Calculated properties

| compound | symmetry | theory | Cv (T = 50 K) [J/(mol K)] | Cv (T = 100 K) [J/(mol K)] | Cv (T = 200 K) [J/(mol K)] | Cv (T = 298 K) [J/(mol K)] | Cv (T = 600 K) [J/(mol K)] | Cv (T = 1000 K) [J/(mol K)] |
|---|---|---|---|---|---|---|---|---|
| monoclinic HfZrS$_4$ | C2/m | r2SCAN+rVV10 | 31.2 | 73.8 | 120.0 | 135.0 | 145.8 | 148.2 |
| tetragonal CdZnO$_2$ | P$\bar{4}$m2 | r²SCAN | 22.4 | 41.6 | 68.8 | 82.4 | 94.8 | 98.0 |
| HgBeTe₂ | Pmc2₁, #26 | r2SCAN+rVV10 | 43.2 | 65.6 | 84.0 | 91.2 | 97.6 | 98.8 |
| AgCr(SO4)2 | C2/m | r2SCAN+U | 43 | 90 | 154 | 194 | 257 | 282 |
| L21 ScNi$_2$Sn | - | r²SCAN | 31.6 | 66.8 | 89.2 | 94.8 | 98.4 | 99.2 |
| orthorhombic Fe3B | Pnma | r²SCAN | 9.2 | 36.4 | 68.8 | 82.4 | 94.8 | 98.0 |
| tetragonal BaIn$_2$Se$_4$ | I422 | r2SCAN+rVV10 | 81.2 | 132.3 | 161.0 | 168.0 | 172.9 | 174.3 |
| monoclinic Sr$_6$MgRu$_2$O$_{12}$ | C2/m | r²SCAN | 82 | 208 | 359 | 428 | 494 | 512 |
| tetragonal LiAgGa$_2$Te$_4$ | I$\bar{4}$ | r2SCAN+rVV10 | 85.6 | 140.0 | 178.4 | 188.8 | 196.8 | 198.4 |
| tetragonal SmVO$_4$ | I4$_1$/amd | r²SCAN | 18.6 | 51.6 | 91.2 | 111.6 | 136.2 | 144.0 |
| tetragonal PrFeGe$_3$ | I4mm | r²SCAN | 42.0 | 83.5 | 110.5 | 118.0 | 123.0 | 124.0 |
| MnFeB2 | Amm2 | r²SCAN | 3.2 | 20.4 | 52.0 | 70.4 | 90.4 | 96.0 |
| half-Heusler NbRuSb | F-43m | r²SCAN | 15.6 | 43.8 | 64.5 | 69.9 | 73.5 | 74.4 |
| CsBi(SeO4)2 | R-3 | r²SCAN | 88 | 137 | 196 | 229 | 275 | 289 |
| monoclinic Y(SeO$_3$)F | P2$_1$/c | r²SCAN | 20.4 | 55.2 | 96.6 | 117.6 | 139.2 | 145.8 |
| orthorhombic Rb$_2$BeF$_4$ | Pnma | r²SCAN | 54.6 | 93.1 | 126.7 | 143.5 | 163.8 | 170.1 |